CuAuAl2Te4 [Pmn2_1, orthorhombic] by r²SCAN+rVV10 => hole mass (along a) 0.20 m_e, hole mass (along c) 1.1 m_e, hole mass (along b) 1.8 m_e
Sb2O5 [Pbam, orthorhombic] by r2SCAN => hole mass (along c) 0.77 m_e, hole mass (along a) 2.0 m_e, hole mass (along b) 3.9 m_e
C12H9ClN2O4S [Cc, monoclinic] by r²SCAN+rVV10 => hole mass (at 5° from c) 9.0 m_e, hole mass (along b) 9.1 m_e, hole mass (at 5° from the normal to the bc plane) 34 m_e
Li2SrGeS4 [I-42m, tetragonal] by r2SCAN => hole mass (in the ab plane) 0.79 m_e, hole mass (along c) 1.4 m_e
ZnP2S6 [C2/c, monoclinic] by r2SCAN => hole mass (normal to the bc plane) 0.65 m_e, hole mass (along b) 1.2 m_e, hole mass (along c) 7.1 m_e
SrCaMgAsP [Cmc2_1, orthorhombic] by r²SCAN+rVV10 => hole mass (along c) 0.30 m_e, hole mass (along a) 1.3 m_e, hole mass (along b) 1.7 m_e
C9H11CdCl2NO6 [P-1, triclinic] by r²SCAN+rVV10 => hole mass (at 18° from the normal to the ab plane) 4.8 m_e, hole mass (at 25° from [110]) 31 m_e
Ba3Sc2H2O5 [I4/mmm, tetragonal] by r2SCAN => hole mass (in the ab plane) 1.5 m_e, hole mass (along c) 12 m_e
C16H14F2O3S [P1, triclinic] by r²SCAN+rVV10 => hole mass (at 16° from [10−1]) 43 m_e, hole mass (at 21° from the normal to the bc plane) 49 m_e
CuMg3Cl8 [C2/m, monoclinic] by r²SCAN+rVV10 => hole mass (at 15° from a) 3.0 m_e, hole mass (along b) 6.7 m_e, hole mass (at 15° from the normal to the ab plane) 7.5 m_e
LiAgUCl6 [P-31c, trigonal] by r²SCAN+U => hole mass (in the ab plane) 4.8 m_e, hole mass (along c) 9.3 m_e
KCu2AsS3 [P-1, triclinic] by r2SCAN => hole mass (at 24° from the normal to the bc plane) 0.65 m_e, hole mass (at 7° from [10−1]) 1.7 m_e, hole mass (along b) 7.5 m_e
Bi2TeO6 [P2_1/c, monoclinic] by r2SCAN => hole mass (along b) 7.0 m_e, hole mass (at 13° from a) 8.1 m_e, hole mass (at 13° from the normal to the ab plane) 10 m_e
RbLi2SnF8 [P-1, triclinic] by r2SCAN => hole mass (at 5° from [1−10]) 9.9 m_e, hole mass (at 9° from [110]) 21 m_e
Mg4N2S [Cmcm, orthorhombic] by r2SCAN => hole mass (along a) 0.37 m_e, hole mass (along b) 6.6 m_e, hole mass (along c) 33 m_e
HfS2 [P2_1/m, monoclinic] by r2SCAN => hole mass (along b) 0.50 m_e, hole mass (at 22° from the normal to the bc plane) 0.84 m_e, hole mass (at 8° from [10−1]) 1.4 m_e
Na3Ac2(BO3)3 [Amm2, orthorhombic] by r2SCAN => hole mass (along a) 2.6 m_e, hole mass (along b) 8.2 m_e, hole mass (along c) 14 m_e
K2Li2ZrS4 [C2/m, monoclinic] by r2SCAN => hole mass (along b) 0.41 m_e, hole mass (at 2° from a) 1.5 m_e
La3Zn2Sb3O14 [R-3m] by r2SCAN => hole mass (in the ab plane) 2.2 m_e, hole mass (along c) 1.1 m_e
AcAlPuO6 [P312, trigonal] by r2SCAN => hole mass (in the ab plane) 5.1 m_e, hole mass (along c) 7.0 m_e
La2GeS5 [P2_1/c, monoclinic] by r²SCAN+rVV10 => hole mass (at 7° from the normal to the ab plane) 0.78 m_e, hole mass (along b) 2.7 m_e, hole mass (at 7° from a) 7.3 m_e
C11H6Cl2FN [P-1, triclinic] by r²SCAN+rVV10 => hole mass (at 2° from a) 1.7 m_e, hole mass (along b) 14 m_e
BaSrMg2F8 [I-4, tetragonal] by r2SCAN => hole mass (in the ab plane) 9.4 m_e, hole mass (along c) 16 m_e
KHBr [C2/m] by r²SCAN+rVV10 => hole mass (at 6° from the normal to the ab plane) 1.1 m_e, hole mass (along b) 4.7 m_e, hole mass (at 6° from a) 5.9 m_e
C7H5NO3S [P21/c] by r²SCAN+rVV10 => hole mass (along b) 2.2 m_e, hole mass (at 3° from [10−1]) 7.6 m_e, hole mass (at 15° from [101]) 14 m_e
SrRuSbO6 [P312, trigonal] by r2SCAN => hole mass (in the ab plane) 6.2 m_e, hole mass (along c) 36 m_e
Ba2CoNbO6 [I4/mmm, tetragonal] by r²SCAN+U => hole mass (in the ab plane) 1.7 m_e, hole mass (along c) 0.82 m_e
Sr2YAlS5 [Cmc2_1, orthorhombic] by r2SCAN => hole mass (along b) 0.49 m_e, hole mass (along a) 2.5 m_e, hole mass (along c) 3.3 m_e
Ba2ScPuO6 [P-1] by r2SCAN => hole mass (at 17° from c) 2.5 m_e, hole mass (at 13° from [01−1]) 2.7 m_e
CuWO3F2 [P2_1/m, monoclinic] by r2SCAN => hole mass (along a) 5.9 m_e, hole mass (along b) 17 m_e
YNbON2 [Pmc2_1, orthorhombic] by r2SCAN => hole mass (along c) 1.6 m_e, hole mass (along a) 2.0 m_e, hole mass (along b) 6.2 m_e
GaH2Br5 [P1, triclinic] by r²SCAN+rVV10 => hole mass (at 15° from c) 1.6 m_e, hole mass (at 14° from the normal to the ac plane) 7.1 m_e, hole mass (at 18° from the normal to the bc plane) 19 m_e